Calculated properties

According to r2SCAN+rVV10, tetradymite-type Bi<sub>2</sub>Se<sub>2</sub>Te (calculated at 300 K) has a median v<sub>g</sub> (heat carriers, lowest-κ direction) of 0.85 km s⁻¹ and a median lifetime of heat-carrying phonons along the direction of lowest thermal conductivity of 54 ps.
At the r2SCAN meta-GGA level, C<sub>2</sub>Ca<sub>6</sub>CoN<sub>7</sub> [P2<sub>1</sub>2<sub>1</sub>2, no. 18] (calculated at 600 K) shows a κ-weighted median phonon speed of 3.1 km s⁻¹.
According to r2SCAN+rVV10, 2H-CrSe<sub>2</sub> (calculated at 300 K) has a median v<sub>g</sub> (heat carriers, lowest-κ direction) of 1.4 km s⁻¹ and a median lifetime of heat-carrying phonons along the direction of lowest thermal conductivity of 90 ps.
At the r2SCAN+rVV10 level, S<sub>2</sub>TeZr [P2<sub>1</sub>/m, no. 11] (calculated at 600 K) shows a median velocity of phonons carrying heat along the best-conducting direction of 2.1 km s⁻¹ and a median phonon lifetime (heat-carrying modes, κ<sub>max</sub> direction) of 9.3 ps.
According to r2SCAN meta-GGA, alpha-SrCN2 [Pnma] (at 300 K) has a κ-weighted median phonon speed of 2.3 km s⁻¹.
According to r2SCAN+rVV10, Bi<sub>2</sub>CaS<sub>4</sub> [Pnma, no. 62] (calculated at 300 K) has a median v<sub>g</sub> (heat carriers, lowest-κ direction) of 1.3 km s⁻¹ and a median lifetime of heat-carrying phonons along the direction of lowest thermal conductivity of 22 ps.
According to r2SCAN+rVV10, ScAsS3 [Pnma] (at 300 K) has a median velocity of phonons carrying heat along the best-conducting direction of 2.0 km s⁻¹ and a median phonon lifetime (heat-carrying modes, κ<sub>max</sub> direction) of 5.8 ps.
According to r2SCAN meta-GGA, AgAuS<sub>4</sub> [P2/c, no. 13] (calculated at 300 K) has a median v<sub>g</sub> (heat carriers, lowest-κ direction) of 1.2 km s⁻¹ and a median lifetime of heat-carrying phonons along the direction of lowest thermal conductivity of 36 ps.